Simulation summary

formula; symmetry; case; functional; result
BaW2O12P2; P21/c; -; r2SCAN; bulk modulus 67 GPa
Sc2SrO4; Pnma; Li substitutional on Sr, defect formation energy minimized over growth conditions; r2SCAN with HSE06 band edges; formation energy for EF in the middle of the band gap 0.08 eV